We ran r2SCAN+U on YMnO3 (P63cm) (remark: the magnetic order is undecided) and found that its total spin moment is 1.33 μB per formula unit.

When La$_3$SbTe$_3$ (R3c) is calculated with r2SCAN+rVV10, the net moment is 0.00 μB per formula unit.

When FeGe (Immm) is calculated with r²SCAN, the net moment is 0.00 μB per formula unit.

We ran r2SCAN+rVV10 on BaMn$_2$O$_4$ (P2$_1$/m) and found that its magnetic moment is 0.00 μB per formula unit.